Simulation summary

GGA-PBEsol predicts that Ca5S4Se (I4/mmm) has a lowest optical phonon at the zone centre (negative if imaginary) of 64.31 cm⁻¹, a mean linear thermal expansion coefficient at 300 K of 13.34 10⁻⁶/K, a mean Grüneisen parameter at 300 K of 1.419, a heat capacity at constant pressure at 300 K of 235.8 J/(mol K) and an entropy at 298.15 K of 301.1 J/(mol K). GGA-PBEsol predicts that Ga1 In1 S2 (I4/mcm) has a lowest optical phonon at the zone centre (negative if imaginary) of 38.80 cm⁻¹, a mean linear thermal expansion coefficient at 300 K of 20.14 10⁻⁶/K, a thermal expansion coefficient across the c axis at 300 K of 25.87 10⁻⁶/K, a thermal expansion coefficient along the c axis at 300 K of 8.692 10⁻⁶/K, a mean Grüneisen parameter at 300 K of 1.359 and a heat capacity at constant pressure at 300 K of 94.36 J/(mol K). r2SCAN meta-GGA predicts that FeB-type TiSi has a lowest optical phonon at the zone centre (negative if imaginary) of 174.1 cm⁻¹, a mean linear thermal expansion coefficient at 300 K of 7.755 10⁻⁶/K, a mean Grüneisen parameter at 300 K of 1.512, a heat capacity at constant pressure at 300 K of 42.68 J/(mol K) and an entropy at 298.15 K of 39.64 J/(mol K). Experimentally, it has a linear thermal expansion coefficient of 8.8 10⁻⁶/K (293 to 643 K), a heat capacity of 45.4 J/(mol K) (298 K) and a standard entropy of 49 J/(mol K) (orthorhombic, 298 K). PET-OMAD-S (machine-learned potential) gives As1 Cd1 P1 Si1 (I2_12_12_1) a lowest optical phonon at the zone centre (negative if imaginary) of 49.29 cm⁻¹, a mean linear thermal expansion coefficient at 300 K of 5.971 10⁻⁶/K, a mean Grüneisen parameter at 300 K of 0.786, a heat capacity at constant pressure at 300 K of 88.80 J/(mol K) and an entropy at 298.15 K of 122.52 J/(mol K). r2SCAN meta-GGA predicts that Al1 Ga1 Sb2 (R3m) has a lowest optical phonon at the zone centre (negative if imaginary) of 46.17 cm⁻¹ and a heat capacity at constant pressure at 300 K of 93.32 J/(mol K). PET-OMAD-S (machine-learned potential) predicts that Cr1 Mo1 V2 (Fm-3m) has a lowest optical phonon at the zone centre (negative if imaginary) of 225.6 cm⁻¹, a mean linear thermal expansion coefficient at 300 K of 7.232 10⁻⁶/K, a mean Grüneisen parameter at 300 K of 1.586, a heat capacity at constant pressure at 300 K of 91.36 J/(mol K) and an entropy at 298.15 K of 102.80 J/(mol K). r2SCAN meta-GGA predicts that N3 Sc2 Y1 (P2_1/m) has a lowest optical phonon at the zone centre (negative if imaginary) of 142.8 cm⁻¹, a mean linear thermal expansion coefficient at 300 K of 8.177 10⁻⁶/K, a mean Grüneisen parameter at 300 K of 1.815, a heat capacity at constant pressure at 300 K of 119.22 J/(mol K) and an entropy at 298.15 K of 105.54 J/(mol K). GGA-PBEsol gives Mo1 Ru1 (Pmmn) a lowest optical phonon at the zone centre (negative if imaginary) of 79.49 cm⁻¹, a mean linear thermal expansion coefficient at 300 K of 7.056 10⁻⁶/K, a mean Grüneisen parameter at 300 K of 2.229, a heat capacity at constant pressure at 300 K of 49.38 J/(mol K) and an entropy at 298.15 K of 67.66 J/(mol K).